Calculated properties

We ran DFT-r2SCAN on ScZrFe in C2/m and found that its volume of the conventional unit cell (Z = 4) is 237.6 Å³. When chalcopyrite CdSiAs2 in I-42d is calculated with vdW-DF2, the volume of the unit cell (16 atoms) is 431.9 Å³. When Ga2NbTa2 in P4/mbm, #127 is calculated with HSEsol, the cell volume V is 161.7 Å³ and the number of formula units Z is 2. We ran DFT-r2SCAN on PuLiF4 in I4_1/a, #88 and found that its volume of the conventional unit cell (24 atoms) is 316.6 Å³. We ran r²SCAN+rVV10 on Au3TaTe4 in P-43m and found that its conventional cell volume (8 atoms) is 240.6 Å³ and its volume per atom is 30.08 Å³. We ran DFT-r2SCAN on PdMg2Si2 in C2/m, #12 and found that its cell volume V is 342.4 Å³ and its number of atoms in the cell is 20. When scheelite-type OsRbO4 is calculated with DFT-r2SCAN, the volume of the unit cell (Z = 4) is 453.6 Å³ and the volume per atom is 18.90 Å³. When Al4TaTi in Cmcm, #63 is calculated with DFT-PBEsol, the cell volume is 376.0 Å³ and the number of atoms in the cell is 24. When W2AlNaO8 in P-3m1, #164 is calculated with PET-OMAD-S (machine-learned potential), the conventional cell volume is 170.2 Å³, the number of formula units Z is 1 and the volume per atom is 14.18 Å³. We ran r²SCAN+rVV10 on Al2CaSi2 in P-3m1, #164 and found that its unit cell volume is 104.6 Å³ and its number of formula units Z is 1. When SrLaIr in P3m1 is calculated with vdW-DF-C09, the cell volume (3 atoms) is 98.06 Å³ and the volume per atom is 32.69 Å³. When NbTaSi2 in Immm is calculated with DFT-PBE, the unit cell volume is 126.8 Å³ and the number of formula units Z is 2. We ran PET-OMat-S (machine-learned potential) on PtCuPTe2 in Cmc21 and found that its cell volume (20 atoms) is 440.8 Å³. When 3C-SiC in F-43m, #216 is calculated with DFT-PBEsol, the unit cell volume is 82.83 Å³, the number of formula units Z is 4 and the volume per atom is 10.35 Å³. When double perovskite MoNiBa2O6 is calculated with DFT-PBE, the cell volume V (40 atoms) is 531.2 Å³ and the volume per atom is 13.28 Å³. When AlPrBaO4 in Cmcm, #63 is calculated with N12, the volume of the unit cell (Z = 4) is 368.3 Å³ and the volume per atom is 13.15 Å³. We ran PET-MAD-S 1.6 (machine-learned potential) on Ag2CuSbS4 in I-42m and found that its unit cell volume is 358.5 Å³ and its number of atoms in the cell is 16. We ran DFT-PBE on ZrTaVSi6 in P2 and found that its conventional cell volume is 132.5 Å³ and its number of formula units Z is 1. When Hg3Tl2Se4 in C2/c, #15 is calculated with RPBE (remark: it relaxed far from the starting structure), the unit-cell volume (Z = 4) is 1607 Å³ and the volume per atom is 44.63 Å³. When CoCO3 in R-3c is calculated with PET-OMat-S (machine-learned potential) (remark: not the ground state), the volume of the unit cell (hexagonal axes, 30 atoms) is 290.5 Å³. We ran DFT-r2SCAN on CoCuS2 in R-3m, #166 and found that its volume of the conventional unit cell (hexagonal axes) is 192.7 Å³ and its number of formula units Z is 3. We ran DFT-r2SCAN on Zn4Au2Cu3 in C2/m, #12 and found that its volume of the unit cell (Z = 2) is 248.4 Å³. We ran DFT-r2SCAN on Zn4Sn4PNAs6 in P1 and found that its cell volume V (Z = 1) is 370.4 Å³. When NpMgPb2O6 in C2/m, #12 is calculated with r²SCAN+U, the volume of the unit cell is 279.6 Å³ and the number of formula units Z is 2.